1L-HfSe2/tantalum(111) interface by r²SCAN+rVV10 -> work of separation without relaxation 1.87 J m-2, interfacial separation d_int 1.90 Å, WF of the contact 3.75 eV, vacuum-level shift ΔE_vac upon sheet adsorption 1.09 eV
Sr2TaO3N (space group Cmcm) by HSE06 -> computed min. direct gap 2.00 eV, computed electronic band gap Eg with SOC included 2.00 eV, computed lowest direct energy gap with spin–orbit effects 2.00 eV
Ta12AlSi5C6 (space group P-62m) by r2SCAN -> E_f -0.57 eV per atom
Mg5Au3 (space group P63/mcm) by r2SCAN -> computed band-gap energy 0.00 eV
Rb2Co3S4 (space group Ibam) by r2SCAN -> second-order elastic constant C44 17.9 GPa, second-order elastic constant C55 17.2 GPa, second-order elastic constant C66 24.9 GPa
HgGa4As4Se (space group R3m), V_As, site 3a at 0 0 0.05 by r²SCAN+rVV10 with HSE06 band edges (remark: further charges may be stable) -> donor level (+/0) above Ev 0.31 eV, donor level (+/0) below Ec 0.68 eV, acceptor level (0/-) above Ev 0.57 eV, acceptor level (0/-) below Ec 0.41 eV
LaGaF6 (space group Fm-3m) by SevenNet-l3i5 (machine-learned potential) -> K0 84 GPa
Ba2PtZn3 (space group Fmmm), (010) facet, BaZn2-terminated, with BaPtZn beneath and, on the other side, BaPtZn-terminated, with BaZn2 beneath by r2SCAN -> average surface formation energy 0.69 J m-2, mean direction-averaged surface stress (tensile positive) 0.2 N/m
BiSb3As4S4 (space group Cm) by PET-MAD-S 1.6+D3(BJ) (machine-learned potential) -> lowest optical-branch frequency at the BZ center (negative for an imaginary mode) -143.4 cm⁻¹
LaP2 (space group Cc) by HSE06 -> computed min. direct gap 1.31 eV, computed electronic band gap Eg with SOC included 1.02 eV
Sr2AgGe2Si (space group Fmmm) by r2SCAN -> N(EF) 0.14 per eV per atom
pyrochlore Lu2Sn2O7, V_Lu by r²SCAN with HSE06 band edges -> triple acceptor level (2-/3-) above Ev 1.32 eV, triple acceptor level (2-/3-) below Ec 3.09 eV